Calculated properties

We ran PBEsol+D3(BJ) on CaO (quicklime) in F-43m and found that its unit cell volume is 136.9 Å³, its number of atoms in the cell is 8 and its volume per atom is 17.11 Å³.
When AgZn2InTe4 in I-4 is calculated with r²SCAN+rVV10, the volume of the unit cell (16 atoms) is 489.8 Å³ and the volume per atom is 30.61 Å³.
We ran DFT-HSE06 on TiTaMnRu in Cmm2 and found that its conventional cell volume (8 atoms) is 114.1 Å³ and its volume per atom is 14.26 Å³.
When ZrTaGe2 in R-3m is calculated with revPBE, the cell volume V (hexagonal axes) is 236.6 Å³, the number of formula units Z is 3 and the volume per atom is 19.72 Å³.
We ran DFT-PBE on MoAlN2 in P4/mmm and found that its cell volume (Z = 1) is 38.85 Å³.
When SrPd2Ge in Pmmn is calculated with DFT-r2SCAN, the conventional cell volume (8 atoms) is 174.9 Å³.
When TiVCoHg in P4/nmm is calculated with DFT-r2SCAN, the unit cell volume is 122.8 Å³ and the number of formula units Z is 2.
We ran DFT-r2SCAN on TiTa4N5 in R-3m and found that its unit-cell volume (hexagonal axes, Z = 3) is 313.8 Å³.
We ran PET-MAD-S 1.6 (machine-learned potential) on K2NaLiSe2 in P-4m2 and found that its unit-cell volume is 160.6 Å³ and its number of atoms in the cell is 6.
We ran DFT-r2SCAN on Rb4CaPu3O8 in R-3m and found that its volume of the conventional unit cell (hexagonal axes, 48 atoms) is 863.5 Å³.
We ran SevenNet-0 (machine-learned potential) on MgZn3S2TeSe in Pm and found that its volume of the conventional unit cell (8 atoms) is 192.0 Å³.
When NaLiNiP2 in Cmcm is calculated with DFT-r2SCAN, the unit cell volume is 332.8 Å³, the number of formula units Z is 4 and the volume per atom is 16.64 Å³.
We ran vdW-DF-cx on HfZrN in Cmmm and found that its cell volume (Z = 4) is 186.9 Å³.
We ran DFT-r2SCAN on Mg2Ni2Al in Immm and found that its unit cell volume is 150.7 Å³, its number of atoms in the cell is 10 and its volume per atom is 15.07 Å³.
We ran MACE-MPA-0+D3(BJ) (machine-learned potential) on Sc2SiGeSe6 in R3 and found that its conventional cell volume (hexagonal axes) is 705.9 Å³, its number of formula units Z is 3 and its volume per atom is 23.53 Å³.
When TiWCrMn in F-43m is calculated with DFT-r2SCAN, the unit cell volume is 214.2 Å³, the number of atoms in the cell is 16 and the volume per atom is 13.39 Å³.